DFT results

According to vdW-DF2, VWS3Se [R3m] has a magnetic moment per atom of 0.15 μB per atom.